First-principles data

When RuBrF$_{3}$ (Cmmm, #65) is calculated with r2SCAN+rVV10, the maximum sphere-projected spin moment is 1.08 Bohr magnetons.
When P-1 Te3SeO8(001) on P63mc AlN(10-10) is calculated with r2SCAN+rVV10, the work of interfacial separation is 1.62 J m⁻², the shortest nearest-neighbor distance across the interface is 1.79 Å and the dipole potential step across the interface is 0.15 eV.
When Ti3Ru (Immm) is calculated with r²SCAN, the unscreened free-carrier plasma energy ħω_p is 4.08 eV, the smallest principal Drude plasma energy ħω_p is 3.61 eV, the lowest plasmon energy is 9.79 eV, the α$_{s}$ (opaque sample) is 42 %, the T$_{lum}$ (film thickness 10 nm) is 17 % and the width of the energy range where the principal components of Re ε differ in sign is 0.00 eV.
When magnesium on the indium site in InGaO$_{3}$ (R$\bar{3}$, #148) is calculated with r2SCAN with HSE06 band edges, the ZPL (e⁻ capture at q = 0) is 2.29 eV, the reorganisation energy λ for electron capture by a centre of charge 0 is 1.35 eV, the mean energy of the phonons coupled to electron capture by a center of charge 0 is 45 meV, the lower bound on the Huang–Rhys factor S for electron capture in charge state 0 is 29.9, the classical activation energy for non-radiative electron capture by a centre of charge 0 is 0.16 eV and the luminescence peak if a centre of charge 0 captures an electron radiatively is 0.94 eV.
When CaSnTeO$_{6}$ (P$\bar{3}$1c, #163) is calculated with r²SCAN, the valence-band separation E$_{v1}$ − E$_{v2}$ is 0.00 eV.
When Pd$_{5}$Sb$_{2}$ (C2/m, #12) is calculated with r²SCAN, the Im ε$_{inter}$ at ħω = 3 eV is 9.5 and the Im ε$_{inter}$ at ħω = 5 eV is 6.0.
We ran HSE06 on lithium on the strontium site in Sr$_{3}$Ga$_{3}$SbSi$_{2}$O$_{14}$ (P321, #150) (remark: further charges may be stable) and found that its acceptor ionization energy (0/-) is 1.15 eV and its (0/-) CTL below the CBM is 4.36 eV.
We ran r2SCAN+rVV10 on ThSe$_{2}$Br$_{2}$ (C2/m, #12) and found that its average volume per atom is 32 Å³/atom.
When Fe$_{5}$Ni$_{4}$ (I4/mmm, #139) is calculated with r²SCAN, the B$_{0}$ is 192 GPa.
When Zn$_{2}$Cr$_{3}$O$_{8}$ (P6$_{3}$mc, #186) is calculated with r2SCAN+U, the mean Bader effective charge Q$_{B}$ of Zn is 1.40 e, the mean Bader effective charge Q$_{B}$ of Cr is 2.05 e and the mean Bader effective charge Q$_{B}$ of O is -1.12 e.
When SrAgMgF$_{6}$ (P4$_{2}$nm, #102) is calculated with r2SCAN shifted to the HSE06 gap, the refractive index in the long-wavelength limit is 1.54, the ε$_{∞}$ is 2.36, the 589 nm refractive index is 1.58, the Δn(λ → ∞) is 0.032, the birefringence at 589 nm is 0.048 and the direct optical absorption onset E$_{onset}$ at 1 μm⁻¹ is 2.56 eV.
We ran r²SCAN on MgNi2Ge2 (I4/mmm) and found that its net magnetic moment μ is 0.0 μB/atom.
We ran HISS on MoPt$_{3}$Cu$_{2}$ (P4/mmm, #123) and found that its DOS near E$_{F}$ (about ±0.2 eV) is 0.411 states/eV per atom.
We ran r²SCAN on SrFeGa$_{3}$ (Pm$\bar{3}$m, #221) and found that its d(log moment)/d(log volume) is 1.64 and its modulus of hydrostatic compression is 66.1 GPa.
We ran r²SCAN on Sr2Rh2Ge (Fdd2) and found that its absorption cross section per unit volume of a small sphere in water from 400 to 700 nm is 19 μm²/μm³ and its absorption cross section per unit volume of a small sphere in water from 700 to 1350 nm is 6.5 μm²/μm³.
When Na$_{2}$Zn$_{3}$Cl$_{8}$ (R$\bar{3}$m, #166) is calculated with r²SCAN, the heat of formation is -1.6 eV per atom.
We ran r²SCAN on ErNiAl$_{2}$ (Cmcm, #63) and found that its C$_{44}$ is 72.9 GPa, its C$_{55}$ is 111 GPa and its C$_{66}$ is 61.0 GPa.
When Sr2NpVO6 (P21/c) is calculated with r2SCAN+U, the saturation magnetisation μ_0M_s is 0.34 T.
We ran r2SCAN+rVV10 on Bi$_{2}$Te$_{2}$S (P2$_{1}$/m, #11) and found that its Bi-projected mean phonon frequency is 65 cm⁻¹, its Te-projected mean phonon frequency is 86 cm⁻¹ and its S-projected mean phonon frequency is 200 cm⁻¹.
We ran r²SCAN on Rh$_{4}$Pd$_{2}$Sn$_{2}$B (I4/mmm, #139) and found that its avg. Bader vol. (Rh) is 15.9 Å^3, its avg. Bader vol. (Pd) is 15.5 Å^3, its avg. Bader vol. (Sn) is 15.6 Å^3 and its avg. Bader vol. (B) is 5.5 Å^3.
We ran r2SCAN+rVV10 on C$_{13}$H$_{10}$BrNO (P$\bar{1}$, #2) and found that its shear modulus μ is 7.5 GPa, its elastic modulus (E) is 18.9 GPa, its Poisson's ratio σ is 0.26, its theoretical density is 1.77 g/cm3, its modulus of hydrostatic compression is 12.4 GPa and its universal anisotropy factor A$_{U}$ is 2.4.
We ran HSE06 on interstitial Ag in amorphous TiO2 (mean over sites) (remark: this method failed its lab check; a learned potential made the glass) and found that its (2+/+) CTL above the VBM is 1.19 eV and its (2+/+) CTL below the CBM is 3.05 eV.
When zinc metavanadate (ZnV$_{2}$O$_{6}$) (P$\bar{1}$, #2) is calculated with r²SCAN, the valence-band separation E$_{v1}$ − E$_{v2}$ is 0.00 eV.
When Sr$_{4}$CuAuBi$_{2}$ (P4/mmm, #123) is calculated with r²SCAN, the average volume per atom is 31 Å³/atom.
When ZrAs$_{2}$Se (P4mm, #99) is calculated with r2SCAN+rVV10, the ħω_p is 4.40 eV, the square root of the mean-square Fermi velocity is 10.6 ×10⁵ m/s, the figure of merit ρ$_{0λ}$ is 29.4 ×10⁻¹⁶ Ω m², the smallest principal plasma frequency is 0.38 eV, the largest principal plasma frequency is 5.38 eV and the best-axis ρλ is 19.7 ×10⁻¹⁶ Ω m².
We ran r²SCAN on LaCu$_{2}$ZnAl (I$\bar{4}$m2, #119) (remark: elastically unstable) and found that its C$_{11}$ is 119 GPa, its C$_{12}$ is 55.3 GPa, its C$_{13}$ is 80.1 GPa, its C$_{33}$ is 100 GPa, its C$_{44}$ is 40.7 GPa and its C$_{66}$ is -5.9 GPa.
When B on C's site next to vanadium (V, which isn't a vacancy) on Si's site in 4H-SiC (P63mc) is calculated with HSE06, the E$_{bind}$ (B$_{C}^{-}$ + V$_{Si}^{+}$ ⇌ (B$_{C}$–V$_{Si}$)$^{0}$, energy released on pairing) is 0.99 eV, the E$_{bind}$ (B$_{C}^{-}$ + V$_{Si}^{0}$ ⇌ (B$_{C}$–V$_{Si}$)$^{-}$, energy released on pairing) is 0.01 eV and the E$_{bind}$ (B$_{C}^{-}$ + V$_{Si}^{-}$ ⇌ (B$_{C}$–V$_{Si}$)$^{2-}$, energy released on pairing) is -0.91 eV.
We ran PBEsol on RuNi$_{3}$Ge$_{2}$Si$_{2}$ (Amm2, #38) (+1% [010] uniaxial strain) and found that its average volume per atom is 12 Å³/atom.
We ran r²SCAN on Ge substituting for O (next to 2 V) in HfV2O7 (Pa-3) (1 in 28) and found that its energy of substitution is 7.0 eV.
When the (001) surface of Ru2Si (Pnma) (ending in Ru over Si) is calculated with r²SCAN, the scalar surface stress ½ Tr f (positive if tensile) is 2.3 N/m.
We ran r²SCAN on Li$_{2}$GaGeS$_{4}$ (Pmn2$_{1}$, #31) and found that its average volume per atom is 21 Å³/atom.
We ran r²SCAN on the (021) surface of Ga5Pb (Cmmm) (remark: perhaps lowered by a distortion) and found that its surface formation energy is 0.2 J m⁻².